First-principles data

Compound  Symmetry  Functional  Result
tetragonal La-Zn-Ga compound LaZnGa  P4/nmm, No. 129  PBEsol  unit cell volume 136.1 Å³; number of atoms in the cell 6
orthorhombic AgBiSeS  Cmc21, No. 36  r2SCAN+D4  conventional cell volume (16 atoms) 415.0 Å³
monoclinic vanadium osmium beryllium silicide (V4Os2BeSi)  C2, No. 5  r2SCAN  cell volume V (32 atoms) 400.3 Å³
tetragonal cesium sodium bismuth selenide (CsNa2BiSe4)  I-42m, No. 121  PET-OMat-S (machine-learned potential)  unit cell volume 579.2 Å³; number of formula units Z 2
Sb2Te3  R-3c  TM  conventional cell volume (hexagonal axes) 1037 Å³; number of formula units Z 6
tetragonal Na2ClBr  P-4m2, No. 115  PET-OMAD-S (machine-learned potential)  cell volume V (4 atoms) 128.4 Å³; volume per atom 32.11 Å³
monoclinic La-Pd-Sn compound La3Pd4Sn7  C2/m, No. 12  r2SCAN  unit cell volume 663.3 Å³; number of atoms in the cell 28
triclinic lanthanum gadolinium copper oxide (LaGd2CuO6)  P-1, No. 2  r2SCAN+U  volume of the unit cell 137.4 Å³; number of atoms in the cell 10
cubic FeO (iron(II) oxide)  Pm-3n, No. 223  r2SCAN+U  unit cell volume (12 atoms) 185.6 Å³; volume per atom 15.47 Å³
monoclinic MnIn23As8Se23Br  Cm, No. 8  r2SCAN+rVV10  cell volume 3267 Å³; number of atoms in the cell 112
NaCl-type tin selenide  -  r2SCAN  volume of the unit cell 217.6 Å³; number of formula units Z 4; volume per atom 27.20 Å³
trigonal Ga2NAs  P3m1, No. 156  PBEsol  unit-cell volume 66.51 Å³; number of atoms in the cell 4
monoclinic MnMgOS  Cm, No. 8  PBE  cell volume V 127.1 Å³; number of atoms in the cell 8
trigonal Sb2S  P-3m1, No. 164  vdW-DF-cx  unit cell volume 237.7 Å³; number of atoms in the cell 9; volume per atom 26.41 Å³
ε-Au3In  -  PBEsol  unit cell volume 143.1 Å³; number of atoms in the cell 8
cubic cesium lutetium silver iodide (Cs2LuAgI6)  Fm-3m, No. 225  PBEsol  unit cell volume 1644 Å³; number of formula units Z 4